Calculations on monoclinic aluminum oxide (Al₃O₄) (space group C2/c) with DFT (r2SCAN) yield a unit cell volume of 504.6 Å³, a number of formula units Z of 8 and a volume per atom of 9.010 Å³.

With HSE06+D3, we obtain for monoclinic C₄H₇N₃S₂ (space group P2₁/c) (remark: doubtful: the cells may differ in a second way, such as a distortion that only some of them made, so their differences needn't come from the stated change) a unit-cell volume of 694.1 Å³ and a number of atoms in the cell of 64.

Calculations on monoclinic niobium silicide (Nb₄Si) (space group C2/m) with DFT (r2SCAN) yield a unit-cell volume (160 atoms) of 2742 Å³.

With HISS, we obtain for cubic CrGa₄ intermetallic (space group Im3̄m) a unit cell volume (Z = 2) of 171.9 Å³ and a volume per atom of 17.19 Å³.

With DFT (r2SCAN), we obtain for trigonal CaTi(BO₃)₂ (space group P3̄1c) a cell volume V of 210.4 Å³, a number of atoms in the cell of 20 and a volume per atom of 10.52 Å³.

Calculations on CsCuC2 (space group P4/mmm) with DFT (PBEsol) yield a cell volume V of 109.9 Å³, a number of atoms in the cell of 4 and a volume per atom of 27.48 Å³.

Calculations on hexagonal iron rhenium nitride (Fe₂ReN₃) (space group P6̄m2) with DFT (r2SCAN) yield a volume of the unit cell of 57.12 Å³ and a number of atoms in the cell of 6.

Calculations on Lu3ScN2O3 (space group Cm) with SevenNet-l3i5 (machine-learned potential) yield a unit cell volume of 256.7 Å³, a number of atoms in the cell of 18 and a volume per atom of 14.26 Å³.

With DFT (PBEsol), we obtain for Hf2Ni2AlSb (space group I-42d) a volume of the unit cell of 421.8 Å³ and a number of atoms in the cell of 24.

With HSE06+D3, we obtain for PbBi2Te4 (space group R-3m) a conventional cell volume (hexagonal axes, Z = 3) of 690.5 Å³ and a volume per atom of 32.88 Å³.

Calculations on hexagonal yttrium gold phosphide (Y₂AuP₃) (space group P6̄m2) with PET-OMAD-S (machine-learned potential) yield a volume of the unit cell of 123.8 Å³ and a number of atoms in the cell of 6.

Calculations on rhombohedral MgSb₂VO₆ (space group R3) with PBE+U yield a cell volume V (hexagonal axes) of 399.9 Å³ and a number of atoms in the cell of 30.

With DFT (PBEsol), we obtain for trigonal ruthenium cobalt nickel silicide (RuCoNiSi₆) (space group P3m1) a unit-cell volume (Z = 1) of 120.2 Å³.

Calculations on monoclinic PtNiGeSi (space group P2₁/m) with DFT (r2SCAN) yield a unit cell volume of 114.0 Å³, a number of formula units Z of 2 and a volume per atom of 14.25 Å³.

With MACE-MPA-0 (machine-learned potential), we obtain for monoclinic gallium aluminum phosphide (GaAlP₂) (space group Cm) a cell volume V of 334.9 Å³ and a number of formula units Z of 4.

Calculations on Nb6AlBi (space group P4/mmm) with DFT (PBEsol) yield a cell volume of 459.1 Å³ and a number of formula units Z of 3.

With r2SCAN+rVV10, we obtain for triclinic In₄Ga₂Bi₃ intermetallic (space group P1̄) a cell volume of 242.4 Å³ and a number of formula units Z of 1.

With DFT (r2SCAN), we obtain for orthorhombic barium zinc hydride (BaZnH₄) (space group Pnma) a unit cell volume of 333.8 Å³, a number of formula units Z of 4 and a volume per atom of 13.91 Å³.

With r2SCAN+U, we obtain for Ac4NiMn3O12 (space group I41/a) a volume of the conventional unit cell (Z = 4) of 989.6 Å³.

With DFT (r2SCAN), we obtain for BaIrIn2 (space group Cmcm) a unit cell volume (16 atoms) of 421.0 Å³.

With DFT (r2SCAN), we obtain for tetragonal PdAuIn₄ intermetallic (space group P4/mmm) a volume of the unit cell (Z = 1) of 136.0 Å³.

Calculations on PbMg3Ti4O12 (space group R-3) with DFT (r2SCAN) yield a conventional cell volume (hexagonal axes) of 1423 Å³ and a number of atoms in the cell of 120.

Calculations on Ca7N10 (space group C2/m) with DFT (r2SCAN) yield a unit cell volume (Z = 2) of 513.4 Å³.

Calculations on monoclinic platinum nickel oxide (PtNiO₄) (space group P2/m) with rVV10 yield a cell volume V of 66.34 Å³, a number of formula units Z of 1 and a volume per atom of 11.06 Å³.